According to G0W0 with the Bethe-Salpeter equation (from r²SCAN), IrLu15O24 (space group R-3) has a lowest G₀W₀-BSE excitation energy at Q = 0 of 2.49 eV.